{"formula": "Ir2NiCoAl4", "sg": "Cmmm", "xc": "r2SCAN", "unit cell volume [Å³]": 200.0, "number of atoms in the cell": 16, "volume per atom [Å³]": 12.50}
{"formula": "IrCr2Se5", "sg": "C2/c", "xc": "r2SCAN+rVV10", "unit cell volume (Z = 4) [Å³]": 619.5}